Formula & Space group & Functional & Centroid of the phonon DOS [1/cm] & Debye temperature ΘD based on the mean phonon frequency ⟨ω⟩ [K] & Largest gap in the vibrational density of states (VDOS) [1/cm] & ZPE [meV/atom] & Specific isochoric heat capacity cv at T = 298 K [J/(g K)] \\
\hline
gadolinium iridate & Fd-3m & r2SCAN meta-GGA & 345 & 661 & 26 & 64.1 & 0.262 \\